Task: estimate the r2SCAN result for Ba1 Cu1 Ni1 Zn1 (R3m).
Answer: absorption of a small sphere in water (400 to 700 nm) 24 μm²/μm³ and absorption of a small sphere in water (700 to 1350 nm) 6.4 μm²/μm³

Q: What does r2SCAN give for Ca2 Cu2 Ni1 (Immm)?
A: The quadrupole coupling size (Ni) is 8.96 MHz, the highest NQR line (Ni) is 4.50 MHz, the field gradient Vzz (Cu) is 5.07 ×10²¹ V/m², the field gradient's asymmetry (Cu) is 0.32, the quadrupole coupling size (Cu) is 27.0 MHz and the highest NQR line (Cu) is 13.7 MHz.

Task: estimate the r2SCAN result for Bi2 Ca1 O6 (P42/mnm).
Answer: energy above hull 55 meV/atom, cohesive energy 4.08 eV/atom, density 7.24 g/cm³ and formation energy with spin-orbit coupling -1.345 eV/atom

Q: What does r2SCAN give for Ca2 Cu1 La1 Sr1 (P4/mmm)?
A: The elastic constant (C11) is 43.5 GPa, the elastic constant (C12) is 11.2 GPa, the elastic constant (C13) is 15.6 GPa, the elastic constant (C33) is 49.0 GPa, the elastic constant (C44) is 15.4 GPa and the elastic constant (C66) is 10.1 GPa.

Task: estimate the r2SCAN result for Ni5Pb (Cmmm) (on the lattice of Ni5Ge).
Answer: lowest optical phonon at the zone centre (negative if imaginary) 141.1 cm⁻¹

Q: What does HSE06 give for Ag2 Au1 Bi1 (Cmcm)?
A: The theoretical band gap is 0.00 eV.

Q: What does r2SCAN give for Co3NiPdPtCu4 (P4/mmm)?
A: The shear modulus is 74 GPa and the Young's modulus is 196 GPa.

Q: What does r2SCAN give for Ca1 F5 Tl1 (C2/c)?
A: The electron effective mass is 0.80 m_e.

Task: estimate the r2SCAN+U result for Mn2 O5 Sr2 (Pbam) (at 600 K).
Answer: frequency below which heat is carried in 100 nm grains (50%) 93 cm-1 and frequency below which heat is carried in 100 nm grains (90%) 310 cm-1

Task: estimate the Boltzmann equation in the hybrid HSE06, with Sr's mass set to 54.9 result for ordered Sr0.25Ca0.75O (C2/m) (temperature: 300, mass of: Sr, mass: 54.9).
Answer: mean lattice thermal conductivity at 300 K by the Boltzmann equation in HSE06, with one element's mass changed 9.80 W/(m K), lattice thermal conductivity in its best direction at 300 K by the Boltzmann equation in HSE06, with one element's mass changed 11.13 W/(m K), lattice thermal conductivity in its worst direction at 300 K by the Boltzmann equation in HSE06, with one element's mass changed 8.57 W/(m K), ratio of the best direction's lattice thermal conductivity to the worst's at 300 K by the Boltzmann equation in HSE06, with one element's mass changed 1.30, mean lattice thermal conductivity with one isotope of each element at 300 K by the Boltzmann equation in HSE06, with one element's mass changed 9.91 W/(m K) and mean width of the phonons, as a share of their frequency, at 300 K by the Boltzmann equation in HSE06, with one element's mass changed 2.10 %

Q: What does r2SCAN give for Au1 La1 Si1 (P63/mmc) (remark: metallic, and in good metals electrons carry most of the heat)?
A: The bulk over shear modulus is 2.05, the longitudinal sound speed is 4.26 km/s, the transverse sound speed is 2.32 km/s, the mean sound speed is 2.58 km/s, the Debye temperature is 269 K and the minimum lattice thermal conductivity is 0.60 W/(m K).

Task: estimate the r2SCAN+rVV10 result for At2 Cl1 Gd1 (C2/m).
Answer: nearest neighbours (Gd–Cl) 2.68 Å and nearest neighbours (Gd–At) 3.14 Å

Task: estimate the r2SCAN result for Al1 Sn2 Y2 (P4/mbm).
Answer: interband ε2 (3 eV) 15 and interband ε2 (5 eV) 7.1

Task: estimate the HSE06 result for a (100) slab of Ga2 Hf1 Mo2 (about 10 Å thick (on the ordered crystal's own axes)).
Answer: work function 4.25 eV

Task: estimate the r2SCAN+rVV10 result for Pnma SrCaSi(001) on Fd-3m Si(100), fit 2.
Answer: work of separation 1.96 J/m², shortest distance across 2.38 Å and interface dipole -2.24 eV

Q: What does r2SCAN give for As1 Be1 Ca1 F1 (P4/nmm)?
A: The formation energy is -2.08 eV/atom.

Task: estimate the r2SCAN+rVV10 result for Na3 Pa4 Rb1 S12 (Im-3).
Answer: electrons per atom (filled shells, Rb 4p) 6.0, band centre from the valence band top (filled shells, Rb 4p) -9.35 eV, electrons per atom (filled shells, Pa 6d) 2.8, electrons per atom (filled shells, Pa 5f) 1.7, band centre from the valence band top (filled shells, Pa 5f) -1.08 eV and electrons per atom (filled shells, S 3p) 4.5

Task: estimate the r2SCAN result for Hf1 O5 Y2 (Pnma).
Answer: strongest infrared line 320 cm-1, strongest infrared line's intensity 953 km/mol, total infrared intensity 7645 km/mol and highest polar longitudinal frequency 771 cm-1

Q: What does r2SCAN+rVV10 give for C15H18O2S (P21)?
A: The electron effective mass is 2.20 m_e.

Task: estimate the LDA result for Ga1 Hf1 Ru2 (P4/mmm).
Answer: density of states within about 0.2 eV of the Fermi level 0.551 states/eV per atom and mean Fermi velocity 4.522 10⁵ m/s

Q: What does r2SCAN give for Ba2 O4 Pt1 (I41/acd)?
A: The gap slope with pressure is 10.4 meV/GPa, the theoretical gap slope with log volume is -1.20 eV and the theoretical least direct gap slope with log volume is -1.20 eV.

Task: estimate the PET-MAD-S 1.6 (machine-learned potential) result for Ti1 Y5 Zn6 (Immm).
Answer: lowest optical phonon at the zone centre (negative if imaginary) 30.73 cm⁻¹

Task: estimate the r2SCAN result for Ir9 Nb2 V1 (P4/mmm).
Answer: states at the Fermi level per eV per atom of its element (Nb 4d) 0.20, states at the Fermi level per eV per atom of its element (V 3d) 0.48 and states at the Fermi level per eV per atom of its element (Ir 5d) 0.33

Q: What does r2SCAN+rVV10 give for C2H10Co2F4N2O6P2 (C2/c)?
A: The hole mass (at 19° from [101]) is 10 m_e.

Q: What does r2SCAN+rVV10 shifted to the HSE06 gap give for Al1 Au2 In1 Te4 (I-4)?
A: The refractive index at long wavelengths is 3.40, the electronic permittivity is 11.5, the refractive index at 589 nm is 4.32, the birefringence at long wavelengths is 0.015, the birefringence at 589 nm is 0.270 and the onset of direct absorption at 1 per μm is 0.72 eV.

Q: What does r2SCAN with HSE06 band edges give for a Ge substitutional on P (GeP) in As1 Cd1 P1 (I212121) (in the growth that favours it most)?
A: The formation energy with Fermi level at valence band top (charge +2) is 1.42 eV, the formation energy with Fermi level at valence band top (charge +1) is 1.08 eV, the formation energy with Fermi level at valence band top (charge 0) is 1.45 eV and the formation energy with Fermi level at valence band top (charge -1) is 1.62 eV.

Task: estimate the PBEsol result for Cd2 Mg5 Te7 (R3m).
Answer: volume 33.6 Å³/atom

Q: What does r2SCAN+rVV10 give for As1 F6 H3 O1 (P-1)?
A: The energy above hull is 0.0 meV/atom, the cohesive energy is 3.59 eV/atom and the density is 3.25 g/cm³.

Task: estimate the r2SCAN result for V2MoO8 (Cmm2) (-2.25% uniaxial strain along [010]).
Answer: mean transverse strain 1.426 %

Task: estimate the PBEsol result for CaSnSb2O8 (Cmmm) (remark: doubtful: it relaxed to a cell whose proportions differ from the given one's by over 8%).
Answer: formation energy -1.79 eV/atom

Q: What does r2SCAN+rVV10 give for Ga2 Ge1 Se1 (I-42d)?
A: The shear modulus is 36 GPa and the Young's modulus is 90 GPa.

Q: What does PBEsol give for Ca3 Cd2 Pt4 Y1 (C2)?
A: The bulk modulus is 89 GPa.